Computed values

Task: estimate the DFT (r2SCAN) result for SrPd4Al (P4/mmm).
Answer: total spin moment 0.00 μB/formula unit

Q: What does r2SCAN+U+rVV10 give for PrCu3ScTc3O12 (R-3) (remark: 4f moments left out)?
A: The total spin moment is 6.0 μB/formula unit.

Task: estimate the r2SCAN+rVV10 result for La2NBr2 (R-3m).
Answer: total spin moment 0.00 μB/formula unit

Q: What does DFT (r2SCAN) give for CrN (P-6m2)?
A: The total spin moment is 0.00 μB/formula unit.

Q: What does DFT (r2SCAN) give for TiVO4 (P2_1/m)?
A: The total spin moment is 1.00 μB/formula unit.

Q: What does r2SCAN+U+rVV10 give for CoSbO3 (P4/nmm)?
A: The total spin moment is 0.00 μB/formula unit.

Task: estimate the MS0 result for Ir2CoNi (C2/m).
Answer: total spin moment 2.69 μB/formula unit

Task: estimate the DFT (r2SCAN) result for MnS2 (Pnnm).
Answer: total spin moment 0.00 μB/formula unit